Formula, Space group, measured, Method, Remark, Heat of formation [eV per atom]
Mn8La7BaO24, Pm-3m, -, r2SCAN+U, -, -2.93
W2MoZrN2, Amm2, -, r2SCAN+SOC, -, -0.41
Sb2O2S, Pnnm, -, MACE-MPA-0 (machine-learned potential), -, -1.02
Ag4Cu3, I4/mmm, -, r2SCAN, -, 0.05
Fe16Nb15Sb16, P-42m, -, r2SCAN, -, -0.20
Hf3S5Te, P31m, -, rev-vdW-DF2, -, -1.56
Zn2Pd2Sc, C2/m, -, r2SCAN, -, -0.65
Na2LiCaCl5, Cmc21, -, r2SCAN+rVV10, -, -2.31
SnIn2Pd2RhY3, Amm2, -, r2SCAN, -, -0.91
Sn2Mg2Sr, I4/mmm, -, TM, -, -0.48
HfSnBr6, C2/m, -, PET-OMat-S+D3(BJ) (machine-learned potential), -, -1.44
Zn10ScBa, Pmmm, -, r2SCAN, -, -0.20
InF3, R-3c, formation enthalpy = -1189.9 kJ/mol (298 K), r2SCAN+rVV10, -, -2.83
HfCuTlTe2Se, Cmcm, -, r2SCAN+rVV10, -, -0.75
Tm3Cu3Sb4, I-43d, -, r2SCAN, -, -0.78
ZnPt4La2Sb3, P-4m2, -, r2SCAN, -, -1.00
CsTl2NpBr8, P2/m, -, r2SCAN+U, -, -1.30
NiCu3AuZr, R3m, -, PBEsol, -, -0.34
AuLa2Ca, P4mm, -, r2SCAN, -, -0.41
ZnAl2B2ON4, P21, -, r2SCAN, -, -1.47
Fe3VO6, R3, -, r2SCAN, not the ground state; doubtful, -1.88
C9H5N2NiS2, C2/c, -, r2SCAN+rVV10, -, 0.18
CeLi2Cs2Se4, C2/m, -, r2SCAN+rVV10, -, -1.66
Mn11As2O16, C2/m, -, r2SCAN+U, -, -1.87